With r2SCAN+rVV10, we obtain for amorphous Ga2O3-ZnO-WO3 (molar ratio 29.9:48.1:22.1) (remark: a learned potential made the glass) a mass per unit volume of 5.66 g/cm3.

Calculations on Sc3Mg4Ag [No. 123] with DFT-r2SCAN yield a logarithmic derivative of the magnetic moment with respect to volume of 0.89 and a bulk modulus under hydrostatic loading of 53.8 GPa.

With DFT-r2SCAN, we obtain for BiCuS3 [Pnma] an effective hole mass parallel to b of 0.16 m_e, a mh* along c of 0.18 m_e and an a-axis hole effective mass of 0.50 m_e.

With DFT-r2SCAN, we obtain for AlSb (aluminum antimonide) [No. 8] (carriers: holes, per-atom: 0.1) a SC transition temperature (r2SCAN, hole-doped, 0.1 h⁺/atom) of 3.8 K, a r2SCAN superconducting transition temperature from anisotropic theory with 0.1 holes per atom of 4.0 K, a r2SCAN λep at a hole doping of 0.1 h⁺/atom of 0.71 and a logarithmic average frequency of the Eliashberg function α²F(ω) from r2SCAN with 0.1 doped holes per atom of 10.6 meV.